Computed values

Task: estimate the r²SCAN, harmonic result for Mg$_2$GeO$_4$ (P$\bar{3}$m1, #164).
Answer: ratio of the lowest phonon gap's upper edge to its lower (1 if there is no gap) by r2SCAN 1.11, zero-point energy by r2SCAN 75.5 meV per atom and vibrational entropy at 298 K by r2SCAN 109.9 J/(mol K)

Q: What does DFT-r2SCAN give for Cu$_3$SiS$_4$ (Pmn2$_1$, #31)?
A: The energy above hull is 0.0 meV/atom, the cohesive energy is 4.05 eV/atom, the states at Fermi level is 0.63 per eV per atom, the unenhanced Sommerfeld coefficient is 11.84 mJ/(mol K²) and the density is 4.14 g/cm³.

Q: What does PBEsol+DMFT give for In$_2$Ni$_3$Te$_2$ (C2/m, #12) (in the unit cell of Ni$_3$Bi$_2$Te$_2$)?
A: The electronic heat capacity coefficient γ is 12.075 mJ/(mol K²).

Task: estimate the DFT-r2SCAN result for Zn$_4$Au$_2$Sc (P4$_2$/mnm, #136).
Answer: energy above hull 45 meV/atom, cohesive energy 2.76 eV/atom, states at Fermi level 0.32 per eV per atom, unenhanced Sommerfeld coefficient 5.32 mJ/(mol K²), density 9.91 g/cm³ and formation energy with spin-orbit coupling -0.381 eV/atom